Simulation summary

r²SCAN gives IrO₃ (Im3̄, no. 204) a magnetization M of 0.00 μ_B/atom.
r²SCAN predicts that Ti₃V₂N₅ (101) (P2/c, no. 13) has a workfunction of 2.99 eV.
r²SCAN gives SrTiGe₂O₇ (C2, no. 5) (at 300 K) a frequency at which the normalised accumulated lattice thermal conductivity for 100 nm crystallites reaches 50% of 96 cm-1 and a frequency at which the normalised accumulated lattice thermal conductivity for 100 nm crystallites reaches 90% of 309 cm-1.
r²SCAN with HSE06 band edges predicts that the point defect W_Ca in tetragonal double perovskite Sr₂CaWO₆ (remark: further charges may be stable; The perfect crystal gains by a distortion that a defect or a carrier set off in another calculation, so it is probably unstable at 0 K, and these numbers are for the undistorted form) has a number of unpaired spins in charge state +5 of 1, a number of unpaired spins in charge state +4 of 0.00 and a number of unpaired spins in charge state +3 of 1.